First-principles data

rutile RuO2(100)/cubic CsPbCl3(110) interface; r2SCAN+rVV10 (remark: this method failed a lab check: work of separation); interface separation energy 0.86 J/m^2
Fm-3m CaF2(110) on R-3 CaSnO3(01-12); r2SCAN+rVV10; interface separation energy 1.12 J/m^2; shortest film–substrate distance 2.05 Å; interface dipole (ID) -0.844 eV
Mo(110)/AlN(10−10) (wurtzite type); r2SCAN+rVV10 (remark: this method failed its lab check); work of interfacial separation per unit area 3.05 J/m^2; adhesion energy W_ad (capped at twice the metal's surface energy) 3.05 J/m^2; contact angle 95 degrees
orthorhombic K2S3(100)/rhombohedral B(11-20) interface; r2SCAN+rVV10; interface separation energy 1.24 J/m^2; shortest film–substrate distance 1.81 Å; interface dipole (ID) 0.21 eV
Fm-3m KF(100) on R-3m CuCrO2(1-102); r2SCAN+rVV10; interface separation energy 0.584 J/m^2; shortest film–substrate distance 1.99 Å; interface dipole (ID) -2.42 eV
Im-3m Cs(110) on Cmc21 Al4CO4(110); r2SCAN+rVV10 (remark: this method failed a lab check: work of separation); interface separation energy 0.57 J/m^2
hexagonal Ti2AlC(0001)/kagome CoSn(0001) interface; r2SCAN+rVV10; interface separation energy 4.84 J/m^2; shortest film–substrate distance 2.50 Å; work function of Ti2AlC minus that of CoSn 0.06 eV
cubic SrF2(111)/trigonal Pr2O3(0001) interface, fit 3; r2SCAN+rVV10; interface separation energy 0.510 J/m^2; shortest film–substrate distance 2.35 Å; interface dipole (ID) -0.630 eV
P63/mmc Zr(10-10) on Cmc21 Si2N2O(110); r2SCAN+rVV10 (remark: this method failed a lab check: work of separation); interface separation energy 3.14 J/m^2
η′-Cu6Sn5(100)/cubic Nb3Ge(110) interface; r2SCAN+rVV10; interface separation energy 3.57 J/m^2; shortest film–substrate distance 2.50 Å; work function of Cu6Sn5 minus that of Nb3Ge 0.775 eV
hexagonal Ti(0001)/orthorhombic Li2PdO2(011) interface; r2SCAN+rVV10 (remark: this method failed a lab check: work of separation); interface separation energy 5.05 J/m^2
tetragonal RuIn3(101)/orthorhombic P2O5(100) interface; r2SCAN+rVV10; interface separation energy 0.187 J/m^2; shortest film–substrate distance 2.81 Å; interface dipole (ID) -0.0416 eV
fcc Pd(111)/hexagonal WN(0001) interface, fit 3; r2SCAN+rVV10; interface separation energy 5.43 J/m^2; shortest film–substrate distance 2.45 Å; work function of Pd minus that of WN -0.0381 eV
orthorhombic CuTe(001)/rhombohedral KLaTe2(0001) interface; r2SCAN+rVV10 (remark: this method failed a lab check: work of separation); interface separation energy 0.30 J/m^2
tetragonal Si3Ge(210) [diamond structure (310)]/monoclinic Al2O3(100) interface; r2SCAN+rVV10; interface separation energy 0.59 J/m^2; shortest film–substrate distance 1.78 Å; interface dipole (ID) 1.08 eV
cubic ZrIr3(100)/orthorhombic Nb2C(011) interface; r2SCAN+rVV10; interface separation energy 4.68 J/m^2; shortest film–substrate distance 2.05 Å; work function of ZrIr3 minus that of Nb2C 1.28 eV